Simulation summary

Nb5As4 (space group I4/m) was studied in r2SCAN, where its magnetic moment equals 0.00 μB/formula unit.
MgIr (space group Pm-3m) was studied in r2SCAN, where its magnetic moment equals 0.00 μB/formula unit.
Ca5SnBr6 (space group C2/m) was studied in r2SCAN+rVV10, where its magnetic moment equals 0.00 μB/formula unit.
Within r2SCAN, Sc2ZrGe3 (space group Pnma) is found to have a magnetic moment of 0.00 μB/formula unit.
Within r2SCAN, LuIr2B2 (space group I4/mmm) is found to have a magnetic moment of 0.00 μB/formula unit.
Within r2SCAN, NbCu7 (space group Fm-3m) is found to have a magnetic moment of 1.93 μB/formula unit.
Within r2SCAN, LaScGe (space group P4/nmm) is found to have a magnetic moment of 1.73 μB/formula unit.
Hg3ZnSe4 (space group I-42m) was studied in r2SCAN+rVV10, where its magnetic moment equals 0.00 μB/formula unit.
Within r2SCAN+rVV10, BiScO3 (space group R3c) is found to have a magnetic moment of 0.00 μB/formula unit.
Li2EuSn (space group Fm-3m) was studied in r2SCAN, where its magnetic moment equals 7.02 μB/formula unit.
VTe2 (space group P-3m1) was studied in rVV10 (remark: other calculations of this phase find no net moment), where its magnetic moment equals 1.22 μB/formula unit.
Gd2Au (space group Pnma) was studied in r2SCAN, where its magnetic moment equals 0.00 μB/formula unit.